Calculated properties

## KCu2TaSe4 (Ama2)
r²SCAN+rVV10 results
lowest optical vibration at Γ: 34 cm⁻¹
highest vibration at Γ, with the longitudinal shift: 297 cm⁻¹
polar coupling factor 1/ε∞ − 1/ε0: 0.0797

## Ba<sub>2</sub>HgI<sub>6</sub> (P2<sub>1</sub>/c, no. 14)
r²SCAN+rVV10 results
lowest optical vibration at Γ: 22 cm⁻¹
highest vibration at Γ, with the longitudinal shift: 160 cm⁻¹

## GaTa<sub>4</sub>Te<sub>4</sub>Se<sub>4</sub> (F-43m, no. 216)
r²SCAN results
lowest optical vibration at Γ: -797 cm⁻¹
highest vibration at Γ, without the longitudinal shift: 266 cm⁻¹

## Ba<sub>8</sub>V<sub>7</sub>O<sub>22</sub> (R-3m, no. 166)
r²SCAN+U results
lowest optical vibration at Γ: 27 cm⁻¹